First-principles data

## CdZn5S4Se2 (space group P3m1), strained +3.38% in shear between [11-20] and [1-100]
r²SCAN results
elastic strain energy: 2.198 meV/atom
shear stress τ: 0.970 GPa